filled Re3B-type V3PN | DFT-r2SCAN | distance to the convex hull: 17 meV/atom | cohesive energy: 5.49 eV per atom | density of states at the Fermi energy: 0.63 per eV per atom | Sommerfeld parameter γ from the bare DOS at E_F: 7.45 mJ/(mol K²) | mass per unit volume: 5.99 g/cc